First-principles data

Formula  Symmetry  Case  Functional  Remark  Result
Y2WCrC3  #8  -  DFT-r2SCAN  -  E<sub>f</sub> -0.35 eV atom⁻¹
juangodoyite Na2Cu(CO3)2  P21/c  transition: Curie  HSE06 fit to orders  -  θ<sub>CW</sub> (HSE06, fit to magnetic configurations) 7 K
LuScAu<sub>2</sub>O<sub>6</sub>  P2/m  +3% (100) biaxial strain  PET-MAD-S 1.6 (machine-learned potential)  -  lowest zone-centre optic mode frequency (negative when imaginary) 65.99 cm^-1
SnPt<sub>3</sub>Se<sub>8</sub>  C2/m  -  rVV10  -  lowest zone-centre optic mode frequency (negative when imaginary) 30.09 cm^-1
ordered MgSe<sub>0.75</sub>S<sub>0.25</sub>  R3m  -  DFT-r2SCAN  signs depend on the cell's orientation  second-order nonlinear coefficient d<sub>33</sub> -3.14 pm/V; second-order nonlinear coefficient d<sub>22</sub> -2.24 pm/V; second-order nonlinear coefficient d<sub>31</sub> 1.67 pm/V
Ti2Ni2AlBi  #122  -  DFT-r2SCAN  -  ΔE(VB1–VB2) 0.00 eV
TeO3  R-3c  -  DFT-r2SCAN  -  largest principal value of the r2SCAN BTE lattice thermal conductivity tensor at room temperature 78.66 W m⁻¹ K⁻¹
La<sub>3</sub>In<sub>4</sub>Ge  I4/mcm  -  DFT-r2SCAN  -  λ<sub>e</sub>-ph 0.72; relative contribution of the three lowest phonon branches to λ 16 %; T<sub>c</sub> 2.7 K; anisotropic superconducting transition temperature 3.0 K; McMillan T<sub>c</sub> 2.9 K; critical temperature T<sub>c</sub> estimated with the Allen–Dynes equation 3.0 K